{"formula": "Lu2Ge2O7", "sg": "P-1", "case": "Sb on Ge's site, site 2i at 0.23 0.94 0.35", "xc": "HSE", "(+/-) charge transition level above the VBM [eV]": 3.88, "(+/-) charge transition level below the CBM [eV]": 1.42}
{"formula": "ZrPd8Sn2", "sg": "C2/m", "xc": "r²SCAN", "Sn 5p orbital occupancy per atom": 2.6, "occupied Sn 5p band center relative to the Fermi level [eV]": -3.86}
{"formula": "hexagonal CsMgPO4·6H2O", "xc": "r²SCAN+rVV10", "mean atoms-in-molecules (AIM) basin volume for Cs [Å^3]": 38.5, "mean atoms-in-molecules (AIM) basin volume for Mg [Å^3]": 4.6, "mean atoms-in-molecules (AIM) basin volume for H [Å^3]": 1.5, "mean atoms-in-molecules (AIM) basin volume for P [Å^3]": 2.8, "mean atoms-in-molecules (AIM) basin volume for O [Å^3]": 17.4}
{"formula": "amorphous 36.4Nb2O5–39.4HfO2–15.2Y2O3–9.1ZrO2 (mol%)", "xc": "r²SCAN+rVV10", "remark": "a learned potential made the glass", "harmonic cV at 500 K [J/(g K)]": 0.469, "harmonic cV at 600 K [J/(g K)]": 0.485}